Calculations on CHfNZr (0001) (R3m) (outermost layer half a layer of N, subsurface Zr) with r2SCAN yield a workfunction of 4.79 eV. Calculations on Pr$_{5}$Rh$_{4}$Sn$_{10}$ (P4/mbm) with r2SCAN yield a rhodium electric field gradient (V$_{zz}$) of -3.19 ×10²¹ V/m² and a η of the EFG at Rh of 0.80. Calculations on BrK$_{3}$Mo$_{2}$O$_{7}$ (P6$_{3}$/mmc) with r2SCAN yield a highest LO frequency of the IR-active modes of 974 cm⁻¹. With revTPSS, we obtain for rutile ruthenia (remark: without LO-TO splitting) a highest optical phonon frequency at Γ of 704 cm⁻¹. Experiment gives it a highest zone-centre phonon of 716 cm⁻¹ (rutile, single crystal, B2g, highest of Raman-active modes only, Raman scattering). With r2SCAN, we obtain for InNbRh$_{2}$ (I4/mmm) a worst-axis ρ$_{0λ}$ of 29.7 ×10⁻¹⁶ Ω m². With r2SCAN + SOC, we obtain for Ni$_{7}$Ti (P$\bar{6}$m2) a spin-only magnetisation of 0.33 T. Calculations on CdCu$_{2}$S$_{2}$SnTe$_{2}$ (Fmm2) with HSE12s yield a theoretical E$_{g}$^dir of 0.625 eV. Calculations on AlInZr$_{2}$ (100) (I$\bar{4}$m2) (8.3 Å slab) with BLYP (remark: doubtful: it includes the strain energy of another functional's geometry) yield a γ$_{surf}$ of 1.07 J/m². Calculations on hole-type charge carriers in CrGa$_{4}$ (Im$\bar{3}$m) with HSE06 + SOC yield a Seebeck coefficient S at T = 300 K and doping concentration 1e+18 cm⁻³ of 22 μV/K, a Seebeck coefficient S at T = 300 K and doping concentration 1e+19 cm⁻³ of 22 μV/K, a Seebeck coefficient S at T = 300 K and doping concentration 1e+20 cm⁻³ of 26 μV/K and a Seebeck coefficient S at T = 300 K and doping concentration 1e+21 cm⁻³ of 33 μV/K. Calculations on S$_{6}$Sc$_{5}$ (C2/m) with r2SCAN yield a net magnetization of 0.00 μB per atom. Calculations on Ga$_{2}$MgO$_{6}$V (P1) with r2SCAN+U yield a Curie temperature T$_{C}$ of 5.3 K, a T$_{MF}$ of 7.9 K, a Curie–Weiss temperature of 7.9 K, a magnon bandwidth of 7.7 meV, a spin-wave stiffness of 11 meV Å² and an exchange stiffness parameter of 0.04 pJ/m. Calculations on an Al$_{Ga}$ center (site 1 of 3) in AuGa$_{4}$Pt$_{3}$Sr$_{2}$ (C222) (1 of 12 replaced) with HSE06 yield a substitution energy E$_{sub}$ of -0.26 eV.